{"compound": "In4 Pd1", "space_group": "P4/mmm", "method": "r2SCAN", "interband ε2 (3 eV)": 5.8, "interband ε2 (5 eV)": 3.9}
{"compound": "Zr4CuC2", "space_group": "Cmcm", "method": "r2SCAN", "plasma frequency [eV]": 2.41, "rms Fermi velocity [×10⁵ m/s]": 2.38, "resistivity times mean free path [×10⁻¹⁶ Ω m²]": 22.4, "lowest plasma frequency [eV]": 1.83, "highest plasma frequency [eV]": 3.23, "resistivity times mean free path along best axis [×10⁻¹⁶ Ω m²]": 13.6}
{"compound": "Hf1 Pt7 Si2", "space_group": "I4/mmm", "method": "r2SCAN", "elastic constant (C11) [GPa]": 342, "elastic constant (C12) [GPa]": 217, "elastic constant (C13) [GPa]": 162, "elastic constant (C33) [GPa]": 377, "elastic constant (C44) [GPa]": 78.8, "elastic constant (C66) [GPa]": 144}
{"compound": "C1 Pb1 Tm3", "space_group": "Pm-3m", "method": "r2SCAN", "states at Fermi level with spin-orbit coupling [per eV per atom]": 0.44}
{"compound": "Ge4SiC3", "space_group": "P3m1", "method": "LDA", "lowest optical phonon at the zone centre (negative if imaginary) [cm⁻¹]": 48.78}
{"compound": "LaRhSi3", "space_group": "I4mm", "method": "r2SCAN", "mean Bader charge (La) [e]": 1.54, "mean Bader charge (Rh) [e]": -1.43, "mean Bader charge (Si) [e]": -0.04}
{"compound": "F6 Li1 Pa1", "space_group": "R-3", "method": "r2SCAN", "hole mass (in the ab plane) [m_e]": 3.3, "hole mass (along c) [m_e]": 2.3}
{"compound": "Cu1 Ni1", "space_group": "Pmmn", "method": "r2SCAN", "field gradient Vzz (Ni) [×10²¹ V/m²]": -3.39, "field gradient's asymmetry (Ni)": 0.20, "quadrupole coupling size (Ni) [MHz]": 13.3, "highest NQR line (Ni) [MHz]": 6.67, "field gradient Vzz (Cu) [×10²¹ V/m²]": -0.51, "field gradient's asymmetry (Cu)": 0.64}